Simulation summary

formula  symmetry  method  remark  net magnetic moment [μB/formula unit]
orthorhombic thulium orthoferrite  -  r²SCAN+D4  in its own antiferromagnetic order; 4f moments left out  0.00
iron orthotantalate  I4$_1$md  r2SCAN  -  0.00
SrMnCuGe$_2$  I-4m2  r2SCAN  -  0.00
Co$_3$Ni  Pmmn  mBEEF  -  5.91
Cs$_2$MnCl$_6$  Fm-3m  HSE03  other calculations of this phase find no net moment  3.00
Mn$_2$CoSn$_3$  Cmmm  HSE06  -  9.54
ThSiTe  I4/mmm  r²SCAN+rVV10  -  0.00
Cs$_2$NiAs$_2$  P4/mmm  r2SCAN  -  0.5